r2SCAN+rVV10 shifted to the HSE06 gap gives monoclinic GaSiSe3 (C2/m) a refractive index at long wavelengths of 2.67, an electronic permittivity of 7.15, a refractive index at 589 nm of 2.90, a birefringence at long wavelengths of 0.228, a birefringence at 589 nm of 0.246 and an onset of direct absorption at 1 per μm of 2.66 eV.